Crystal, Symmetry, System, Functional, Remark, Result, experimental value
intermetallic Ca3NiPd8, R-3m, -, r2SCAN meta-GGA, -, Ca 3d partial density of states at the Fermi level per eV per Ca atom 0.12; Ni 3d partial density of states at the Fermi level per eV per Ni atom 0.83; Pd 4d partial density of states at the Fermi level per eV per Pd atom 0.37, -
zinc-blende beryllium monosulfide, -, -1.5% biaxial strain parallel to (001), HSE06 hybrid DFT, -, computed energy band gap 4.00 eV, unstrained BeS (F-43m): band gap 5.5 eV
SiH2Se, Pnna, -, r²SCAN+rVV10, -, atomic volume 18.1 A^3/atom, -
intermetallic FeNiRh6, P4/mmm, -, r²SCAN+SOC, -, magnetization due to electron spin 0.76 T, -
silver zinc gallium sulfide AgZn3GaS5, P1, conduction electrons, r²SCAN+SOC, -, Seebeck coefficient α for a doping density of 1e+18/cm³ at 900 K -433 μV/K; Seebeck coefficient α for a doping density of 1e+19/cm³ at 900 K -241 μV/K; Seebeck coefficient α for a doping density of 1e+20/cm³ at 900 K -89 μV/K, -
Sr4Au5Ge3, Cm, -, r2SCAN meta-GGA, -, ⟨q_Bader⟩(Sr) 1.42 e; ⟨q_Bader⟩(Au) -0.90 e; ⟨q_Bader⟩(Ge) -0.39 e, -
Cd4Te3Se, Pmm2, "Te vacancy, site 1c at 0.5 0 0.26", HSE06 hybrid DFT, further charges may be stable, (2+/0) CTL above the VBM 0.99 eV; (2+/0) CTL below the CBM 0.40 eV, -
Ba4Zn4Sn19, I-43m, "temperature: 600, bands: hse06, carriers: holes, doping: 19", "AMSET without the carriers' screening of phonons (r²SCAN's bands fitted to HSE06's, with spin-orbit coupling)", -, "p-type Seebeck coefficient S (10¹⁹ cm⁻³, 600 K, AMSET) -3 μV/K; best-to-worst-axis S²σ ratio at 600 K from AMSET, at the hole concentration that maximises the best-axis S²σ 1.0", -
wolframite InTaO4, P2/c, -1% biaxial strain in the (001) plane, HSE06 hybrid DFT, -, lowest zone-center optical phonon frequency (negative if imaginary) 110.8 1/cm, -
lanthanum gallium oxide La3GaO, Pm-3m, -, HSE06 hybrid DFT, -, νH 0.256; aggregate compressional wave velocity VP 4.401 km/s; polycrystalline transverse sound velocity 2.519 km/s; Debye temperature (elastic) 284.8 K, -
intermetallic Ca2ZrPt4Ga3, P-4m2, -, r2SCAN meta-GGA, -, modulus of rigidity 34.0 GPa; Young's modulus (Y) 93.1 GPa; lateral contraction ratio ν 0.37; calculated density 9.95 g/cm^3; modulus of hydrostatic compression 116 GPa; universal anisotropy index A^U 1.0, -
Ca4MgSi2N6, Fddd, -, r2SCAN meta-GGA, -, ⟨q_Bader⟩(Ca) 1.50 e; ⟨q_Bader⟩(Mg) 1.68 e; ⟨q_Bader⟩(Si) 3.10 e; ⟨q_Bader⟩(N) -2.31 e, -
Cr2MoSiO6, P1, -, r²SCAN+U, -, E_form -2.27 eV/atom, -
thallium silver neptunium bromide TlAgNpBr6, P-31c, -, r²SCAN+rVV10, -, magnitude of the spin contribution to the neptunium magnetic moment in the presence of SOC 2.84 μ_B; total spin mag. moment incl. SO coupling 2.88 μB per formula unit, -
tungsten molybdenum sulfide W2MoS6, P3m1, -, r²SCAN and r²SCAN+rVV10, -, ordinary refractive index 3.646; refractive index nc (E ∥ c) 2.208, -
silver tetrachloroaurate, C2/c, "2D sheet, 2-layer-thick film", HISS+SOC, -, conduction band minimum below the vacuum level 5.46 eV, -
CsCl-type ruthenium monosilicide, Pm-3m, -, r2SCAN meta-GGA, -, "r2SCAN resistivity of a square wire of width 8 nm at 300 K, including any spin-orbit correction 24.8 micro-ohm cm; r2SCAN Drude scattering time τ of electrons at 300 K, including any SOC correction 32.6 fs; phonon contribution to the resistivity at 77 K from Ziman's formula with the r2SCAN functional and any spin-orbit coupling (SOC) correction 0.63 micro-ohm cm; r2SCAN plasma energy including any spin-orbit correction 5.74 eV; r2SCAN phonon-limited temperature coefficient of resistivity α at 300 K with any correction for spin-orbit coupling 0.381 % per K; ρ_max/ρ_min over directions (r2SCAN, SOC-corrected where applicable) 1.00", -
Mg8SnSi3O16, Pm, -, revTPSS, -, hole effective mass (harmonic mean over directions) 2.135 m₀; median energy of optical excitations 11.32 eV, -
Zr2NiP2, P63/mmc, -, r2SCAN meta-GGA, -, ωp 2.4 eV; r.m.s. band velocity at the Fermi level 0.48 ×10⁶ m/s; N(EF) for both spins 0.15 per eV per atom; electron-phonon coupling strength 0.15; transport electron-phonon coupling constant 0.15; phonon energy at 50% of the integrated transport EPC strength λtr 20 meV, -
barium scandium oxide Ba3Sc4O9, R-3, -, r2SCAN meta-GGA, -, mean Bader basin volume V_Bader of Ba 23.2 Å^3; mean Bader basin volume V_Bader of Sc 8.5 Å^3; mean Bader basin volume V_Bader of O 14.1 Å^3, -
rhombohedral lanthanum aluminium oxide, -, "interstitial Au diffusion, singly negative", HSE06 hybrid DFT, -, migration barrier within the (1 -1 2) plane 0.92 eV, -
rhodium titanium germanide Rh2TiGe, I4/mmm, -, r2SCAN meta-GGA, -, "plasma energy ħω_p 2.93 eV; vF,rms 3.99 ×10⁵ m/s; ρ0 × λ 28.4 ×10⁻¹⁶ Ω m²; ωp,min 1.93 eV; largest principal value of ωp 4.28 eV; figure of merit ρλ along the optimal transport axis 15.0 ×10⁻¹⁶ Ω m²", -
strontium nickel arsenide SrNiAs, P6_3/mmc, -, r2SCAN meta-GGA, -, As quadrupolar coupling constant CQ (absolute value) 16.9 MHz; maximum arsenic nuclear quadrupole resonance (NQR) frequency 8.44 MHz, -
calcium magnesium vanadium oxide CaMg14VO16, P4/mmm, -, r²SCAN+U, -, net spin moment 0.00 μB/atom, -